DFT results

| Formula | Space group | System | Theory | Remark | Result |
|---|---|---|---|---|---|
| lithium fluorosilicate | P321, No. 150 | - | r2SCAN | - | rms displacement along one axis at 0 K (Li) 0.090 Å; rms displacement along one axis at 0 K (Si) 0.044 Å; rms displacement along one axis at 0 K (F) 0.060 Å |
| EuCoOS | P63mc | - | r2SCAN | - | colour CIELAB (L*) 43; colour CIELAB (a*) 3; colour CIELAB (b*) -4; colour CIELAB (C*) 5 |
| KTeOF3 | P42/n, No. 86 | - | r²SCAN shifted to the HSE06 gap | - | refractive index at long wavelengths 1.65; electronic permittivity 2.71; refractive index at 589 nm 1.67; birefringence at long wavelengths 0.009; birefringence at 589 nm 0.010; Abbe number 39 |
| ScCuAl (011) | Amm2, No. 38 | - | r2SCAN | - | surface energy 1.47 J/m² |
| C10H11N3OS | P-1, No. 2 | - | r²SCAN+rVV10 shifted to the HSE06 gap | - | onset of direct absorption at 1 per μm 3.69 eV; calculated onset above band gap 0.04 eV; onset of direct absorption at 10 per μm 4.66 eV; direct absorption at 589 nm 0.00 per μm; efficiency of an ideal solar cell 0.5 μm thick by direct absorption 0.6 % |
| Na3GdBr6 | P21/c, No. 14 | - | r²SCAN+rVV10 shifted to the HSE06 gap | - | refractive index at long wavelengths 1.74; electronic permittivity 3.02; refractive index at 589 nm 1.76; birefringence at long wavelengths 0.008; birefringence at 589 nm 0.009; Abbe number 40 |
| bismuth diselenide | C2/m, No. 12 | - | r²SCAN+rVV10 | - | hole density of states mass 0.66 m_e; effective density of valence states at 300 K 1.3e+19 per cm³; distance to the next valence band 0.10 eV |
| La3Cu2 | I4/mmm, No. 139 | - | LDA | - | density of states within about 0.2 eV of the Fermi level 1.138 states/eV per atom |
| α-quartz silicon dioxide | - | C–Li defect pair (C_{O}–Li_{i}) | PBE0 | the host may rearrange around C_O–Li_i(+3); C_O–Li_i(+3) may not be converged; C_O–Li_i(+1) is lower with its parts further apart | transition level above valence band (+3/+1) 1.60 eV |
| Cd3Se2Te | P3m1, No. 156 | - | SevenNet-0 (machine-learned potential) | - | lowest optical phonon at the zone centre (negative if imaginary) 18.12 cm⁻¹ |
| C18H17FN2O | P-1, No. 2 | - | r²SCAN+rVV10 | - | field gradient Vzz (O) 17.3 ×10²¹ V/m²; field gradient's asymmetry (O) 0.69; quadrupole coupling size (O) 10.7 MHz; highest NQR line (O) 2.99 MHz; field gradient Vzz (F) 27.2 ×10²¹ V/m²; field gradient's asymmetry (F) 0.18 |
| InGa3P2Sb2 | P-4m2, No. 115 | - | r2SCAN | - | energy of formation -0.29 eV per atom |
| LaAl | Pm-3m, No. 221 | keeping the YAl lattice | rSCAN | - | density of states within about 0.2 eV of the Fermi level 0.412 states/eV per atom; mean Fermi velocity 4.379 10⁵ m/s |
| C7H11NO7 | P21, No. 4 | - | r²SCAN+rVV10 | - | distance to the next valence band 0.00 eV |
| HgBeS2 | I-42d, No. 122 | p-type carriers | r²SCAN + spin-orbit coupling | - | Seebeck coefficient at 900 K (doping 1e+18 per cm³) 757 μV/K; Seebeck coefficient at 900 K (doping 1e+19 per cm³) 559 μV/K; Seebeck coefficient at 900 K (doping 1e+20 per cm³) 364 μV/K; Seebeck coefficient at 900 K (doping 1e+21 per cm³) 183 μV/K |
| Cd2Zn2TeSe3 | C2, No. 5 | - | r²SCAN and r²SCAN+rVV10 | signs depend on the cell's orientation | electrons' part of the Pockels coefficient (r32) 2.48 pm/V; electrons' part of the Pockels coefficient (r43) 2.50 pm/V; electrons' part of the Pockels coefficient (r61) -2.11 pm/V; electrons' part of the Pockels coefficient (r12) -2.15 pm/V; electrons' part of the Pockels coefficient (r41) 1.75 pm/V; electrons' part of the Pockels coefficient (r52) 1.78 pm/V |
| Pt2Pd3Cu (110) | P4/mmm, No. 123 | 3.9 Å slab | PBEsol | - | surface energy 2.06 J/m² |
| Sc2HfPt3 | Immm, No. 71 | - | r2SCAN | - | states at the Fermi level per eV per atom of its element (Sc 3d) 0.62; states at the Fermi level per eV per atom of its element (Hf 5d) 0.50; states at the Fermi level per eV per atom of its element (Pt 5d) 0.10 |
| NbSe2Br2 | P-1, No. 2 | - | r²SCAN+rVV10 | - | elastic constant (C44) 6.5 GPa; elastic constant (C55) 8.2 GPa; elastic constant (C66) 40.6 GPa; elastic constant (C14) -1.0 GPa; elastic constant (C15) -1.3 GPa; elastic constant (C16) 0.7 GPa |
| ScHf2NbO8 | I-4m2, No. 119 | keeping the AlHf2NbO8 lattice | r2SCAN | - | hole mass (harmonic mean over directions) 2.925 m_e |
| NiMnSc2O6 | P21/c | at 600 K | r²SCAN+U | - | cubic forces at classical thermal displacements percent of harmonic 19; four phonon percent of heat carrying phonons scattering 18; tunnelling percent of conductivity 35 |
| K2Ca2PAs | P4mm, No. 99 | neutral interstitial H atom (H_{i}), supercell of 24 atoms | r²SCAN+D3(BJ)-ATM | - | calculated widest gap near the Fermi level 1.304 eV; calculated gap between filled and empty levels 0.466 eV |
| HoYCBr2 | P3m1, No. 156 | - | r²SCAN+rVV10 | - | electron mass (in the ab plane) 0.36 m_e; electron mass (along c) 2.4 m_e |
| Sc8AsP3Te4 | R-3m, No. 166 | - | r2SCAN | - | absorption of a small sphere in water (400 to 700 nm) 12 μm²/μm³; absorption of a small sphere in water (700 to 1350 nm) 9.4 μm²/μm³ |